NbSe$_{6}$Te$_{2}$W$_{3}$ (space group P$\bar{6}$m2, No. 187) by r²SCAN+D3(BJ) => calculated band gap 0.00 eV
smithsonite (ZnCO3) (space group R-3c), F on O's site by HSE06 => transition level above valence band (+1/0) 4.21 eV, transition level below conduction band (+1/0) 1.62 eV, transition level above valence band (0/-1) 4.24 eV, transition level below conduction band (0/-1) 1.58 eV
Ac$_{2}$LiNaTe$_{4}$ (space group P2/m, No. 10) by r²SCAN+rVV10 => quadrupole coupling size (Li) 0.012 MHz, highest NQR line (Li) 0.006 MHz
IrRh$_{3}$Y$_{4}$ (space group P4/mmm, No. 123) by r2SCAN => mean Bader charge (Y) 1.63 e, mean Bader charge (Rh) -1.52 e, mean Bader charge (Ir) -1.97 e
Nb3V3Si2 (space group R32) by r2SCAN => volume 14.8 Å³ per atom
IrPdTa (space group Cmcm, No. 63) by r2SCAN => interband ε2 (0.5 eV) 26, interband ε2 (0.75 eV) 21, interband ε2 (1 eV) 32, interband ε2 (1.25 eV) 35, interband ε2 (1.5 eV) 29, interband ε2 (2 eV) 27
AcNbO$_{4}$ (space group I4$_{1}$/a, No. 88) by r2SCAN => elastic constant (C16) -29.2 GPa
C$_{2}$Fe$_{3}$Ho (space group P6/mmm, No. 191) by PET-OMat-S (machine-learned potential) => volume 10.2 Å³ per atom
antimony trisulfide (space group R$\bar{3}$m, No. 166), negative charge carriers (e⁻) by HSE06+SOC => Seebeck coefficient at 300 K (doping 1e+18 per cm³) -352 μV/K, Seebeck coefficient at 300 K (doping 1e+19 per cm³) -174 μV/K, Seebeck coefficient at 300 K (doping 1e+20 per cm³) -57 μV/K
Br$_{2}$Cs$_{2}$I$_{2}$Pd (space group Pmm2, No. 25) by r²SCAN+rVV10 => formation energy -1.24 eV per atom
D019 Ir$_{3}$Mo, In substituting for Mo (In$_{\mathrm{Mo}}$), 1-in-6 replacement by MACE-MPA-0 (machine-learned potential) => substitution energy 1.85 eV
AsPSb$_{2}$Zr$_{4}$ (space group P$\bar{3}$m1, No. 164), (11$\bar{2}$0) face, thickness t = 5.7 Å by SOGGA (remark: doubtful: it includes the strain energy of another functional's geometry) => surface energy 1.73 J/m²
B$_{6}$O$_{13}$Zn$_{4}$ (space group I$\bar{4}$3m, No. 217), negative charge carriers (e⁻) by HSE06+SOC => Seebeck coefficient at 900 K (doping 1e+18 per cm³) -583 μV/K, Seebeck coefficient at 900 K (doping 1e+19 per cm³) -386 μV/K, Seebeck coefficient at 900 K (doping 1e+20 per cm³) -197 μV/K, Seebeck coefficient at 900 K (doping 1e+21 per cm³) -58 μV/K
Ti4InSnC2 (space group P-6m2), neutral Ti vacancy (site 1 of 2), 32-atom cell, from the pure elements by MACE-MPA-0 (machine-learned potential) => formation energy 3.90 eV
Al$_{2}$Mn (space group Cmcm, No. 63) by r2SCAN => mean Bader basin volume (Mn) 16.8 Å³, mean Bader basin volume (Al) 12.8 Å³
Ga$_{2}$MgO$_{8}$V$_{3}$ (space group C2/m, No. 12), (110) face, top layer V, then Ga and, on the other side, top layer Ga, then 4 O by r2SCAN => mean surface energy 1.77 J/m², mean tensile surface stress averaged over directions 0.3 N/m
Ba$_{3}$MgO$_{9}$Pt$_{2}$ (space group P6$_{3}$/mmc, No. 194) by r2SCAN => mean on site force constant (Ba) 78 N/m, mean on site force constant (Mg) 131 N/m, mean on site force constant (Pt) 683 N/m, mean on site force constant (O) 169 N/m
PrSF (space group P4/nmm) by r2SCAN => elastic constant (C11) 175 GPa, elastic constant (C12) 67.2 GPa, elastic constant (C13) 76.6 GPa, elastic constant (C33) 151 GPa, elastic constant (C44) 53.2 GPa, elastic constant (C66) 66.2 GPa
BaPd$_{2}$Sn (space group R$\bar{3}$m, No. 166) by r²SCAN+D3(BJ)-ATM => formation energy -0.73 eV per atom
C$_{2}$HfSi (space group P3m1, No. 156), uniaxial [0001] strain of +0.5% by PBEsol => calculated band gap 1.15 eV
Rb3Ce2CrS6 (space group C2/m) by r²SCAN+rVV10 => energy above hull 76 meV/atom, cohesive energy 4.54 eV/atom, density 4.02 g/cm³
Nb2Co7 (space group C2/m), +1.6% biaxial strain in the (100) plane by MGGAC => density of states within about 0.2 eV of the Fermi level 0.877 states/eV per atom, spin polarisation near the Fermi level -38.78 %, largest spin moment on one atom 1.695 μB
Cs$_{4}$FeO$_{8}$W (space group P2$_{1}$/m, No. 11) by r²SCAN+U => shear modulus 11 GPa, Young's modulus 28 GPa
AgBr$_{6}$NbRb (space group P$\bar{3}$1c, No. 163) by r²SCAN+rVV10 => electrons per atom (filled shells, Rb 4p) 6.0, band centre from the valence band top (filled shells, Rb 4p) -10.90 eV, electrons per atom (filled shells, Ag 4d) 9.9, band centre from the valence band top (filled shells, Ag 4d) -2.79 eV, electrons per atom (filled shells, Nb 4d) 3.6, electrons per atom (filled shells, Br 4p) 5.4